Simulation summary

formula  space group  theory  result
monoclinic KAgBeCl4  #11  r²SCAN+rVV10  beryllium electric field gradient (V_zz) -0.058 ×10²¹ V/m²; electric field gradient asymmetry η at the beryllium nucleus 0.15; magnitude of e²qQ/h at the Be site 0.075 MHz; highest Be NQR frequency 0.037 MHz
La2Sb2TeS  P4mm  r²SCAN+rVV10  sulfur electric field gradient (V_zz) -2.19 ×10²¹ V/m²; electric field gradient asymmetry η at the sulfur nucleus 0.00; magnitude of e²qQ/h at the S site 3.68 MHz; highest S NQR frequency 1.84 MHz
rhombohedral AuGaO2  #166  r²SCAN  gallium electric field gradient (V_zz) 3.87 ×10²¹ V/m²; electric field gradient asymmetry η at the gallium nucleus 0.00; magnitude of e²qQ/h at the Ga site 16.0 MHz; highest Ga NQR frequency 8.01 MHz; oxygen electric field gradient (V_zz) 4.31 ×10²¹ V/m²; electric field gradient asymmetry η at the oxygen nucleus 0.00
triclinic C11H11BrO2  #2  r²SCAN+rVV10  bromine electric field gradient (V_zz) 69.6 ×10²¹ V/m²; electric field gradient asymmetry η at the bromine nucleus 0.00; magnitude of e²qQ/h at the Br site 519 MHz; highest Br NQR frequency 260 MHz
hexagonal HfNbB4  #191  r²SCAN  hafnium electric field gradient (V_zz) 12.0 ×10²¹ V/m²; electric field gradient asymmetry η at the hafnium nucleus 0.00; magnitude of e²qQ/h at the Hf site 982 MHz; highest Hf NQR frequency 210 MHz; niobium electric field gradient (V_zz) 2.55 ×10²¹ V/m²; electric field gradient asymmetry η at the niobium nucleus 0.00
monoclinic CuPO4  #9  r²SCAN+rVV10  copper electric field gradient (V_zz) -19.3 ×10²¹ V/m²; electric field gradient asymmetry η at the copper nucleus 0.11; magnitude of e²qQ/h at the Cu site 102 MHz; highest Cu NQR frequency 51.3 MHz; phosphorus electric field gradient (V_zz) 3.23 ×10²¹ V/m²; electric field gradient asymmetry η at the phosphorus nucleus 0.43
Pd3In2As  Cmcm  r²SCAN  indium electric field gradient (V_zz) -9.65 ×10²¹ V/m²; electric field gradient asymmetry η at the indium nucleus 0.23; magnitude of e²qQ/h at the In site 180 MHz; highest In NQR frequency 29.9 MHz; arsenic electric field gradient (V_zz) 10.6 ×10²¹ V/m²; electric field gradient asymmetry η at the arsenic nucleus 0.17
tetragonal MnSn2  #140  r²SCAN  tin electric field gradient (V_zz) -12.5 ×10²¹ V/m²; electric field gradient asymmetry η at the tin nucleus 0.29
trigonal Ba3SnNb2O9  #164  r²SCAN  tin electric field gradient (V_zz) -3.21 ×10²¹ V/m²; electric field gradient asymmetry η at the tin nucleus 0.00; niobium electric field gradient (V_zz) 3.02 ×10²¹ V/m²; electric field gradient asymmetry η at the niobium nucleus 0.00; magnitude of e²qQ/h at the Nb site 23.4 MHz; highest Nb NQR frequency 3.90 MHz
monoclinic NaFeCmWO6  #4  r²SCAN+U  sodium electric field gradient (V_zz) -0.73 ×10²¹ V/m²; electric field gradient asymmetry η at the sodium nucleus 0.53; magnitude of e²qQ/h at the Na site 1.83 MHz; highest Na NQR frequency 0.959 MHz; iron electric field gradient (V_zz) 17.5 ×10²¹ V/m²; electric field gradient asymmetry η at the iron nucleus 0.03
tetragonal Ti2CuZn5  #139  r²SCAN  titanium electric field gradient (V_zz) 1.48 ×10²¹ V/m²; electric field gradient asymmetry η at the titanium nucleus 0.00; magnitude of e²qQ/h at the Ti site 8.85 MHz; highest Ti NQR frequency 1.90 MHz; copper electric field gradient (V_zz) -0.11 ×10²¹ V/m²; electric field gradient asymmetry η at the copper nucleus 0.00
monoclinic Ca2PdRuO6  #12  r²SCAN  calcium electric field gradient (V_zz) -3.18 ×10²¹ V/m²; electric field gradient asymmetry η at the calcium nucleus 0.51; magnitude of e²qQ/h at the Ca site 3.14 MHz; highest Ca NQR frequency 0.655 MHz; ruthenium electric field gradient (V_zz) -2.67 ×10²¹ V/m²; electric field gradient asymmetry η at the ruthenium nucleus 0.94
orthorhombic La3RhSn2  #62  r²SCAN  rhodium electric field gradient (V_zz) 20.7 ×10²¹ V/m²; electric field gradient asymmetry η at the rhodium nucleus 0.29
tetragonal Sc5InSi2  #140  r²SCAN  indium electric field gradient (V_zz) 0.30 ×10²¹ V/m²; electric field gradient asymmetry η at the indium nucleus 0.00; magnitude of e²qQ/h at the In site 5.51 MHz; highest In NQR frequency 0.918 MHz; silicon electric field gradient (V_zz) 2.69 ×10²¹ V/m²; electric field gradient asymmetry η at the silicon nucleus 0.14
orthorhombic Sc8Mg  #69  r²SCAN  magnesium electric field gradient (V_zz) -0.23 ×10²¹ V/m²; electric field gradient asymmetry η at the magnesium nucleus 0.20; magnitude of e²qQ/h at the Mg site 1.12 MHz; highest Mg NQR frequency 0.334 MHz
tetragonal KTlIn2Te4  #97  r²SCAN+rVV10  indium electric field gradient (V_zz) -2.00 ×10²¹ V/m²; electric field gradient asymmetry η at the indium nucleus 0.14; magnitude of e²qQ/h at the In site 37.4 MHz; highest In NQR frequency 6.21 MHz; tellurium electric field gradient (V_zz) -32.6 ×10²¹ V/m²; electric field gradient asymmetry η at the tellurium nucleus 0.42
tetragonal Ca2NiAu3Al4  #115  r²SCAN  calcium electric field gradient (V_zz) 0.99 ×10²¹ V/m²; electric field gradient asymmetry η at the calcium nucleus 0.16; magnitude of e²qQ/h at the Ca site 0.979 MHz; highest Ca NQR frequency 0.209 MHz; nickel electric field gradient (V_zz) -0.37 ×10²¹ V/m²; electric field gradient asymmetry η at the nickel nucleus 0.00
orthorhombic Mg6SnBi2  #71  r²SCAN+rVV10  tin electric field gradient (V_zz) 11.2 ×10²¹ V/m²; electric field gradient asymmetry η at the tin nucleus 0.51; bismuth electric field gradient (V_zz) 24.9 ×10²¹ V/m²; electric field gradient asymmetry η at the bismuth nucleus 0.42; magnitude of e²qQ/h at the Bi site 254 MHz; highest Bi NQR frequency 41.7 MHz
hexagonal Zr6CoAu2  #189  r²SCAN  cobalt electric field gradient (V_zz) 6.74 ×10²¹ V/m²; electric field gradient asymmetry η at the cobalt nucleus 0.00; magnitude of e²qQ/h at the Co site 68.5 MHz; highest Co NQR frequency 14.7 MHz
tetragonal LiPaIr  #129  r²SCAN  lithium electric field gradient (V_zz) -0.06 ×10²¹ V/m²; electric field gradient asymmetry η at the lithium nucleus 0.00; magnitude of e²qQ/h at the Li site 0.062 MHz; highest Li NQR frequency 0.031 MHz
cubic Cs2NaMoBr6  #225  r²SCAN+U+rVV10  cesium electric field gradient (V_zz) 0.00 ×10²¹ V/m²; sodium electric field gradient (V_zz) 0.00 ×10²¹ V/m²; molybdenum electric field gradient (V_zz) 0.00 ×10²¹ V/m²; bromine electric field gradient (V_zz) 24.4 ×10²¹ V/m²; electric field gradient asymmetry η at the bromine nucleus 0.00; magnitude of e²qQ/h at the Br site 182 MHz
rhombohedral BiFeO3  #148  r²SCAN+U  bismuth electric field gradient (V_zz) -46.8 ×10²¹ V/m²; electric field gradient asymmetry η at the bismuth nucleus 0.00; magnitude of e²qQ/h at the Bi site 478 MHz; highest Bi NQR frequency 79.7 MHz; iron electric field gradient (V_zz) 1.12 ×10²¹ V/m²; electric field gradient asymmetry η at the iron nucleus 0.29
monoclinic Ni6RhPt3  #11  r²SCAN  rhodium electric field gradient (V_zz) -1.16 ×10²¹ V/m²
tetragonal AgAlSe2  #84  r²SCAN+rVV10  selenium electric field gradient (V_zz) 1.68 ×10²¹ V/m²; electric field gradient asymmetry η at the selenium nucleus 0.87
tetragonal ScAu6Si2  #123  r²SCAN  scandium electric field gradient (V_zz) -0.51 ×10²¹ V/m²; electric field gradient asymmetry η at the scandium nucleus 0.00; magnitude of e²qQ/h at the Sc site 2.69 MHz; highest Sc NQR frequency 0.576 MHz; electric field gradient asymmetry η at the silicon nucleus 0.00
TaPtSe5  Cmcm  r²SCAN+rVV10  tantalum electric field gradient (V_zz) -6.51 ×10²¹ V/m²; electric field gradient asymmetry η at the tantalum nucleus 0.76; magnitude of e²qQ/h at the Ta site 499 MHz; highest Ta NQR frequency 100 MHz
monoclinic K2BaThS4  #10  r²SCAN+rVV10  barium electric field gradient (V_zz) 9.26 ×10²¹ V/m²; electric field gradient asymmetry η at the barium nucleus 0.86; magnitude of e²qQ/h at the Ba site 52.9 MHz; highest Ba NQR frequency 29.5 MHz; thorium electric field gradient (V_zz) 23.0 ×10²¹ V/m²; electric field gradient asymmetry η at the thorium nucleus 0.84
tetragonal Mg2Co5SnB2  #127  r²SCAN  boron electric field gradient (V_zz) -0.41 ×10²¹ V/m²; electric field gradient asymmetry η at the boron nucleus 0.91; magnitude of e²qQ/h at the B site 0.402 MHz; highest B NQR frequency 0.227 MHz
orthorhombic KLaSi(CN2)4  #18  r²SCAN  potassium electric field gradient (V_zz) -2.14 ×10²¹ V/m²; electric field gradient asymmetry η at the potassium nucleus 0.47; magnitude of e²qQ/h at the K site 3.12 MHz; highest K NQR frequency 1.61 MHz; lanthanum electric field gradient (V_zz) -4.68 ×10²¹ V/m²; electric field gradient asymmetry η at the lanthanum nucleus 0.65
monoclinic Ba2Au2P  #12  r²SCAN+rVV10  phosphorus electric field gradient (V_zz) -5.34 ×10²¹ V/m²
hexagonal CaPd4In6  #187  r²SCAN  calcium electric field gradient (V_zz) -1.11 ×10²¹ V/m²; electric field gradient asymmetry η at the calcium nucleus 0.00; magnitude of e²qQ/h at the Ca site 1.09 MHz; highest Ca NQR frequency 0.234 MHz
CaY2Al6  P6/mmm  r²SCAN  calcium electric field gradient (V_zz) -0.83 ×10²¹ V/m²; electric field gradient asymmetry η at the calcium nucleus 0.00; magnitude of e²qQ/h at the Ca site 0.817 MHz; highest Ca NQR frequency 0.175 MHz; yttrium electric field gradient (V_zz) -4.06 ×10²¹ V/m²; electric field gradient asymmetry η at the yttrium nucleus 0.00